Simulation summary

rhombohedral Cd2Zn3STe4 (space group R3m) | HSE | conventional cell volume (hexagonal axes): 886.5 Å³ | number of formula units Z: 3 | volume per atom: 29.55 Å³
CoNi3Pd4 (space group R3m) | GGA-PBEsol | conventional cell volume (hexagonal axes): 305.2 Å³ | number of atoms in the cell: 24